DFT results

| Compound | Theory | Remark | Electronic dielectric constant | ε_static |
|---|---|---|---|---|
| amorphous Si58N29C8H5 (density 2.353 g/cm³) | r2SCAN+rVV10 | a learned potential made the glass | 8.09 | 11.6 |